InSe (C2/c); r²SCAN+rVV10; total magnetic moment per atom: 0.00 μB per atom
MgGe2O5 (P-1), (110)-oriented surface, terminated by O over O, O and O, from the bulk band edges; r²SCAN; VBM depth below vacuum: 7.97 eV
SrPd4In6 (P-6m2); r²SCAN; average QTAIM atomic volume of Sr: 20.1 Å3; average QTAIM atomic volume of Pd: 21.8 Å3; average QTAIM atomic volume of In: 20.9 Å3
intermetallic Mg2TaIn (P4/mmm); PBEsol; elastic constant C13: 48.78 GPa; elastic constant C33: 145.5 GPa; elastic constant C44: 63.44 GPa; isotropically averaged Drude plasma energy: 4.062 eV; basal-plane Drude plasma energy ħω_p: 4.104 eV; Drude plasma energy ħω_p along the c axis: 3.975 eV
BaTe (P63/mmc), I on Te's site; HSE06; donor level (1+/0) above E_v: 1.95 eV; donor level (1+/0) below E_c: 0.06 eV
glassy Si0.4N0.4O0.2, point defect Au_i; HSE06 (remark: this method missed its lab check in oxides; a learned potential made the glass; only 2 of 6 sites gave a value); standard deviation of the site distribution of vertical levels for the +2 to +1 transition, referenced to the valence band top: 0.58 eV
tungsten molybdenum selenide WMoSe4 (P-6m2); r²SCAN+rVV10; ∂E_g/∂p: -86.7 meV/GPa; calculated dE_g/d ln V: 3.38 eV; calculated derivative of the smallest direct gap with respect to ln V: -1.01 eV; hydrostatic bulk modulus: 38.9 GPa
L10 CoNi (P4/mmm), (110) surface, 6.9 Å film; PBEsol; work function Φ: 4.83 eV
intermetallic CrRu2Ga2 (I4/mmm); PBEsol; DOS within ~0.4 eV of E_F: 0.646 states/eV per atom; spin polarisation of the electronic states near the Fermi level: 75.77 %; frequency of the highest optical mode at Γ in the computed cell: 290.5 cm⁻¹; largest atomic spin magnetic moment: 2.048 μ_B
NiBi2 contact to H-terminated diamond(001); r²SCAN with HSE06 band edges (remark: this method failed its lab check); Schottky barrier height for electrons: 4.90 eV; Schottky barrier height for holes: 0.40 eV
barium palladium bismuth arsenide Ba3Pd4Bi2As2 (P-3m1); r²SCAN+rVV10; C_abs/V of a small sphere in water (400–700 nm): 27 μm²/μm³; C_abs/V of a small sphere in water (700–1350 nm): 8.6 μm²/μm³
barium calcium bismuth sulfide Ba2Ca2Bi2S (I4/mmm); r²SCAN+rVV10 (remark: without LO-TO splitting); maximum zone-center phonon frequency (no LO-TO splitting): 378 cm⁻¹
ZnCoGeO4 (P4_122); r²SCAN+U; mean net atomic charge of Zn from Bader analysis: 1.36 e; mean net atomic charge of Co from Bader analysis: 1.38 e; mean net atomic charge of Ge from Bader analysis: 2.51 e; mean net atomic charge of O from Bader analysis: -1.31 e
Mg3Ru(SO4)4 (C2/m), (110)-oriented surface; r²SCAN; surface energy σ: 0.94 J m-2
MnSb(10-10) deposited on SrIn2P2(10-10); r²SCAN+rVV10; shortest film–substrate distance: 2.60 Å; interface dipole barrier: 1.22 eV
Tl3UGe2Te6 (C2/m); r²SCAN+rVV10 shifted to the HSE06 gap; index of refraction at 50° to the a-axis for a wavelength of 589 nm: 4.83; n (E ∥ b, λ = 589 nm): 4.89; refractive index n for 589 nm light polarised at 33° to the c axis: 5.23
calcium platinum oxide Ca6PtO8 (Fm-3m); SCAN; effective mass of electrons: 0.74 m₀
intermetallic CaCo (R-3m); r²SCAN+rVV10; total magnetic moment per atom: 0.00 μB per atom
PtSc6Se3S2 (C2/m); HSE06; calculated bandgap: 0.00 eV
intermetallic Zr2PdPt9 (P4/mmm); r²SCAN; optical dielectric constant (real part, 633 nm): -4.2; Im(ε) at 633 nm: 40
intermetallic FeNi5Pt2 (Pbam); r²SCAN; mean net atomic charge of Fe from Bader analysis: 0.74 e; mean net atomic charge of Ni from Bader analysis: 0.17 e; mean net atomic charge of Pt from Bader analysis: -0.80 e
thallium vanadium sulfide TlV5S8 (Cm); r²SCAN shifted to the HSE06 gap; calculated absorption onset relative to the band gap: 0.09 eV; direct absorption onset at α = 10 μm⁻¹: 1.55 eV; absorption coefficient at 589 nm from direct transitions: 26 per μm; maximum theoretical PV efficiency for a 0.5-micrometer-thick absorber (direct absorption only): 29.9 %
Al2S2BrCl (Cm); HSE06; calculated bandgap: 4.41 eV
bismuth indium sulfide Bi4In2S9 (P-3c1), point defect Bi_i, in the growth regime where the defect forms most readily; r²SCAN+rVV10 with HSE06 band edges (remark: further charges may be stable); midgap formation energy: -0.21 eV
KAu(SO4)2 (P-1); HSE06; calculated direct band gap: 3.60 eV; calculated E_g (with SOC): 3.50 eV; calculated direct gap E_g,dir with spin-orbit coupling included: 3.67 eV
Tm2GeTe (R-3m), (10-14) surface; RPBE; adsorption energy of intact N2 (RPBE): -0.22 eV
Hf4C3N (R-3m); r²SCAN; shear modulus G: 201 GPa; Young's modulus E: 476 GPa
CdZn4Se2Te3 (R3m), (11-20)-oriented surface, 8.4 Å thick; HISS; calculated smallest direct gap: 2.842 eV
Ba2Sr(AsO4)2 (R-3m), holes; HSE06 with spin–orbit coupling; thermopower at room temperature for a doping level of 1e+18 cm⁻³: 708 μV K⁻¹; thermopower at room temperature for a doping level of 1e+19 cm⁻³: 510 μV K⁻¹; thermopower at room temperature for a doping level of 1e+20 cm⁻³: 315 μV K⁻¹; thermopower at room temperature for a doping level of 1e+21 cm⁻³: 138 μV K⁻¹
LaNbO4(22-1) deposited on hexagonal CdS(10-10), lattice match 2; r²SCAN+rVV10; work of separation: 0.828 J m-2; shortest film–substrate distance: 2.13 Å; interface dipole barrier: -0.728 eV
intermetallic YCrIn5 (P4/mmm); r²SCAN; unscreened plasma frequency: 5.14 eV; rms electron group velocity at E_F: 8.13 ×10⁵ m/s; ρ_0λ product: 16.1 ×10⁻¹⁶ Ω m²; minimum plasma frequency: 5.00 eV; Drude plasma energy (maximum over directions): 5.39 eV; ρλ product along the best axis: 15.0 ×10⁻¹⁶ Ω m²
Ba3SiS5 (I4/mcm), holes; HSE06 with spin–orbit coupling; thermopower at 900 K for a doping level of 1e+18 cm⁻³: 689 μV K⁻¹; thermopower at 900 K for a doping level of 1e+19 cm⁻³: 491 μV K⁻¹; thermopower at 900 K for a doping level of 1e+20 cm⁻³: 300 μV K⁻¹; thermopower at 900 K for a doping level of 1e+21 cm⁻³: 134 μV K⁻¹